WTi2CoN5 [C2/m, no. 12] was studied in DFT-r2SCAN, where its density equals 7.42 g/cm³, its cohesive energy equals 6.08 eV/atom and its states at Fermi level equals 0.16 per eV per atom.
Within DFT-r2SCAN, Pb3Sc2Na3 [P63/mcm, no. 193] is found to have a density of 5.88 g/cm³, an energy above competing phases of 24 meV/atom, a cohesive energy of 2.84 eV/atom and a states at Fermi level of 0.47 per eV per atom.
BiYO4 [I41/amd, no. 141] was studied in DFT-r2SCAN, where its density equals 7.97 g/cm³, its energy above competing phases equals 135 meV/atom and its cohesive energy equals 5.03 eV/atom.
Within r2SCAN+rVV10, amorphous Si64Zn14Ca11P11 oxide (remark: a learned potential made the glass) is found to have a density of 2.706 g/cm³, a Young's modulus of 61.544 GPa, a mean coordination of the cations of 4.208, a mean bond length of 1.775 Å and a formation energy of -2.800 eV/atom.
Within r2SCAN+rVV10, amorphous Si64Zr23B13 oxide (remark: a learned potential made the glass) is found to have a density of 2.922 g/cm³, a Young's modulus of 69.545 GPa, a mean coordination of the cations of 4.221, a mean bond length of 1.728 Å and a formation energy of -3.043 eV/atom.
Sc5Ge3C [P63/mcm, no. 193] was studied in DFT-r2SCAN, where its density equals 4.63 g/cm³.
Sn3MgBa3 [C2/m, no. 12] was studied in DFT-r2SCAN, where its density equals 5.11 g/cm³, its energy above competing phases equals 32 meV/atom, its cohesive energy equals 3.25 eV/atom and its states at Fermi level equals 0.16 per eV per atom.
ZnTi2N [P63/mmc, no. 194] was studied in DFT-r2SCAN, where its density equals 5.59 g/cm³, its energy above competing phases equals 39 meV/atom, its cohesive energy equals 5.05 eV/atom and its states at Fermi level equals 0.47 per eV per atom.
Within DFT-r2SCAN, Mn2PtNi5La4Si8 [I-42m, no. 121] is found to have a density of 6.817 g/cm³, a mean distance to the nearest neighbour of 2.543 Å, a lattice constant a of 5.789 Å, a lattice constant c of 20.04 Å, a mean distance from Ni to its 4 nearest neighbours of 2.367 Å and a mean distance from Pt to its 4 nearest neighbours of 2.532 Å.
amorphous As30Te59Se11 was studied in r2SCAN+rVV10 (remark: a learned potential made the glass), where its density equals 5.35 g/cm³.
Within r2SCAN+rVV10, amorphous 81.9TiO2–6.4Ta2O5–11.7GeO2 (mol%) (remark: a learned potential made the glass) is found to have a density of 4.600 g/cm³, a Young's modulus of 112 GPa, a mean coordination of the cations of 5.52, a mean bond length of 1.927 Å and a formation energy of -3.09 eV/atom.
FeCr3O8 [Cmmm] was studied in DFT-r2SCAN, where its density equals 5.07 g/cm³, its energy above competing phases equals 31 meV/atom, its cohesive energy equals 5.11 eV/atom and its states at Fermi level equals 0.16 per eV per atom.
Within DFT-r2SCAN, Ta2MgO4 [Pm, no. 6] (no spin) is found to have a density of 8.97 g/cm³ and a cohesive energy of 6.65 eV/atom.
Within DFT-r2SCAN, amorphous Ni50Mo32W18 (remark: a learned potential made the glass; some cells are partly ordered) is found to have a density of 11.7 g/cm³.
amorphous Ge35Sb25Te40 was studied in r2SCAN+rVV10 (remark: a learned potential made the glass), where its density equals 5.690 g/cm³, its Young's modulus equals 31.744 GPa, its mean coordination equals 3.047, its mean bond length equals 2.730 Å and its formation energy equals 0.076 eV/atom.
amorphous Sn54Zn29Al17 oxide was studied in r2SCAN+rVV10 (remark: a learned potential made the glass), where its density equals 5.940 g/cm³, its Young's modulus equals 126.250 GPa, its mean coordination of the cations equals 5.313, its mean bond length equals 2.018 Å and its formation energy equals -1.942 eV/atom.